Simulation summary

N9SrY2Zr6 (No. 12) by DFT (r2SCAN) => unit cell volume 469.4 Å³, number of atoms in the cell 36